Computed values

Formula & Space group & Method & Remark & Result \\
\hline
NaCr2S4 & P2/m & DFT (PBE) & - & unit-cell volume 140.7 Å³; number of atoms in the cell 7 \\
LaTaF8 & Cccm & DFT (r2SCAN) & - & volume of the unit cell (Z = 4) 722.8 Å³; volume per atom 18.07 Å³ \\
monoclinic Hf$_{2}$NbVN$_{4}$ & Cm & PET-OMat-S (machine-learned potential) & - & unit cell volume 176.6 Å³; number of atoms in the cell 16 \\
SrLaMo2O8 & I-4 & r2SCAN+U & - & volume of the conventional unit cell 345.4 Å³; number of atoms in the cell 24 \\
cubic MnNi$_{2}$ & Fd$\bar{3}$m & DFT (PBEsol) & not the ground state & cell volume 279.7 Å³; number of formula units Z 8 \\
trigonal InGaNAs & P3m1 & PET-OMAD-S (machine-learned potential) & - & unit cell volume (Z = 1) 75.52 Å³ \\
tetragonal CuNiBi$_{2}$In$_{8}$ & I4/mmm & r2SCAN+rVV10 & - & unit cell volume 608.3 Å³; number of atoms in the cell 24; volume per atom 25.35 Å³ \\
LaTi2Si2C & P4/mmm & PET-OMAD-S (machine-learned potential) & - & unit cell volume 99.03 Å³; number of formula units Z 1 \\
orthorhombic TaWB$_{2}$ & Amm2 & DFT (r2SCAN) & - & unit cell volume 86.00 Å³; number of formula units Z 2; volume per atom 10.75 Å³ \\
rhombohedral PbHgSeTe & R3m & SevenNet-0 (machine-learned potential) & - & unit-cell volume (hexagonal axes) 464.7 Å³; number of atoms in the cell 12; volume per atom 38.73 Å³ \\
W3Mn & Pm-3n & MACE-MPA-0 (machine-learned potential) & - & unit cell volume (8 atoms) 118.7 Å³; volume per atom 14.83 Å³ \\
rhombohedral ScInGa$_{2}$O$_{6}$ & R3 & DFT (PBEsol) & - & unit cell volume (hexagonal axes, 30 atoms) 326.2 Å³; volume per atom 10.87 Å³ \\
monoclinic TaMo$_{6}$Cr & Cm & DFT (PBEsol) & - & cell volume (48 atoms) 725.3 Å³ \\
InSb2O4Br & P4/mmm & r2SCAN+D4 & - & unit cell volume (8 atoms) 124.6 Å³ \\
triclinic Ga$_{2}$Si$_{4}$O$_{11}$ & P1 & DFT (r2SCAN) & - & unit cell volume (17 atoms) 233.1 Å³ \\
orthorhombic CaZn$_{6}$O$_{7}$ & Imm2 & DFT (PBE) & - & volume of the conventional unit cell (Z = 2) 365.1 Å³; volume per atom 13.04 Å³ \\
trigonal NaAgPdF$_{6}$ & P312 & r2SCAN+rVV10 & - & unit-cell volume (Z = 1) 128.0 Å³ \\
trigonal Hf$_{3}$Se$_{5}$S & P31m & MACE-MPA-0+D3(BJ) (machine-learned potential) & - & unit cell volume 210.9 Å³; number of formula units Z 1 \\
rhombohedral Sr$_{2}$BN$_{2}$H & R$\bar{3}$m & DFT (r2SCAN) & - & unit cell volume (hexagonal axes, Z = 3) 336.4 Å³ \\
ZnAlReO3N & P-4m2 & DFT (r2SCAN) & - & unit cell volume (28 atoms) 285.6 Å³ \\
Zr2PdSi2 & Immm & r2SCAN+SOC & - & conventional cell volume 169.8 Å³; number of atoms in the cell 10 \\
monoclinic SbOCl & P2$_{1}$/c & r2SCAN+rVV10 & - & volume of the unit cell (Z = 4) 240.1 Å³ \\
tetragonal Li$_{2}$HgTe$_{2}$ & I$\bar{4}$2d & r2SCAN+rVV10 & - & unit cell volume 538.2 Å³; number of formula units Z 4 \\
monoclinic Co$_{2}$SSb$_{2}$O & Pm & PET-OMAD-S (machine-learned potential) & - & unit cell volume (6 atoms) 90.90 Å³; volume per atom 15.15 Å³ \\